compound; functional; work of separation [J/m2]; shortest nearest-neighbour distance across the interface [Å]; interfacial dipole shift [eV]
Fm-3m BaO(100) on P63/mmc CuScO2(11-20); r2SCAN+rVV10; 1.52; 2.05; -1.58